Calculated properties

- TaRu2Co (#25): PBEsol lowest zone-center optical phonon frequency (negative if imaginary) 108.2 cm^-1
- EuMnSbF (#59), at a pressure of 4.5 GPa: PBEsol lowest zone-center optical phonon frequency (negative if imaginary) 59.48 cm^-1
- ScTaP2 (P4/mmm): SevenNet-0 (machine-learned potential) lowest zone-center optical phonon frequency (negative if imaginary) -33.97 cm^-1
- ZnHg4Se4Te (#119): Stillinger-Weber (force field) lowest zone-center optical phonon frequency (negative if imaginary) 32.37 cm^-1
- Cr6ZnSi (#123): r2SCAN (remark: doubtful) lowest zone-center optical phonon frequency (negative if imaginary) 135.2 cm^-1
- ScIrGa5 (P4/mmm): HSE06 lowest zone-center optical phonon frequency (negative if imaginary) 93.96 cm^-1
- MgZnCd2Te4 (#8), -3% isotropic strain within the (010) plane: r2SCAN lowest zone-center optical phonon frequency (negative if imaginary) 28.86 cm^-1, average high-frequency dielectric constant 6.877, static refractive index n(0) averaged over directions 2.622
- Ba3Sc2Cu2O5Se2 (#139): HSE06 lowest zone-center optical phonon frequency (negative if imaginary) 48.97 cm^-1
- Ga6P3SbAs2 (#8): r2SCAN lowest zone-center optical phonon frequency (negative if imaginary) 52.97 cm^-1
- TaW2MoCo2 (#42): SevenNet-l3i5 (machine-learned potential) lowest zone-center optical phonon frequency (negative if imaginary) 93.96 cm^-1
- CaWS4 (#88): PET-MAD-S 1.6 (machine-learned potential) lowest zone-center optical phonon frequency (negative if imaginary) 66.44 cm^-1
- Ga2AlBP4 (P3m1), +3% biaxial strain in the (10-10) plane: GFN1-xTB (tight binding) lowest zone-center optical phonon frequency (negative if imaginary) 65.33 cm^-1
- zirconium monogermanide (ZrGe) (#63), +1.5% isotropic strain within the (001) plane: PET-OMAD-S (machine-learned potential) lowest zone-center optical phonon frequency (negative if imaginary) 96.35 cm^-1
- InGaAl2Sb4 (#115), at a pressure of 3 GPa: PBEsol+D3 lowest zone-center optical phonon frequency (negative if imaginary) 33.20 cm^-1
- MoRh (#123): PET-OMat-S (machine-learned potential) lowest zone-center optical phonon frequency (negative if imaginary) 145.1 cm^-1
- GaZn2Ge (#160): PBEsol lowest zone-center optical phonon frequency (negative if imaginary) 104.2 cm^-1
- GaBF4 (#121): r2SCAN lowest zone-center optical phonon frequency (negative if imaginary) -44.77 cm^-1
- AgCuCdSiTe4 (#82): SevenNet-l3i5 (machine-learned potential) lowest zone-center optical phonon frequency (negative if imaginary) 34.51 cm^-1
- Ir8Ni (#139): SevenNet-l3i5 (machine-learned potential) lowest zone-center optical phonon frequency (negative if imaginary) 86.87 cm^-1
- Hf3STe3Se2 (#1): rVV10 lowest zone-center optical phonon frequency (negative if imaginary) 51.95 cm^-1
- Zr6BSi2 (#189): PBEsol lowest zone-center optical phonon frequency (negative if imaginary) 140.0 cm^-1, basal-plane ρe-ph at 300 K 122.7 uOhm cm, phonon-limited resistivity along the c axis at 300 K 41.75 uOhm cm, electron-phonon coupling constant λ 0.707, electronic mean free path ℓ at 300 K 2.640 nm
- Ti3Te5Se (#146): rVV10 lowest zone-center optical phonon frequency (negative if imaginary) 84.88 cm^-1
- AgZnInS3 (#8): r2SCAN lowest zone-center optical phonon frequency (negative if imaginary) 39.03 cm^-1
- Sn2InN (#160): HSE06 lowest zone-center optical phonon frequency (negative if imaginary) -51.79 cm^-1
- La4Ag3Zn (#123): PBEsol lowest zone-center optical phonon frequency (negative if imaginary) 38.14 cm^-1
- Cs3H2F (Immm), -0.75% biaxial strain in the (001) plane: r2SCAN lowest zone-center optical phonon frequency (negative if imaginary) 38.77 cm^-1, average high-frequency dielectric constant 2.698, static refractive index n(0) averaged over directions 1.642
- AcScTeO6 (#149), under uniaxial strain of -2% in the [0001] direction: PBEsol lowest zone-center optical phonon frequency (negative if imaginary) 81.16 cm^-1
- ordered GeS0.5Te0.5 (#160), -1.5% isotropic strain within the (0001) plane: optB88-vdW lowest zone-center optical phonon frequency (negative if imaginary) 61.69 cm^-1
- MnAu5 (P-62m), +2.25% shear strain between [0001] and [1-100]: PET-OMat-S (machine-learned potential) lowest zone-center optical phonon frequency (negative if imaginary) 48.72 cm^-1
- CrAu3 (Pm-3m): PBEsol lowest zone-center optical phonon frequency (negative if imaginary) 86.84 cm^-1
- BaAuGa3 (I4mm): PET-OMat-S (machine-learned potential) lowest zone-center optical phonon frequency (negative if imaginary) 60.74 cm^-1
- Zr4AsN2S (#187): MACE-MPA-0 (machine-learned potential) lowest zone-center optical phonon frequency (negative if imaginary) 83.88 cm^-1